Calculations on the (110) facet of chalcopyrite lithium gallium ditelluride with r2SCAN+rVV10 yield a depth of the valence band maximum below the vacuum level in semilocal DFT of 5.61 eV and an E<sub>vac</sub> − E<sub>CBM</sub> (semilocal DFT) of 3.66 eV.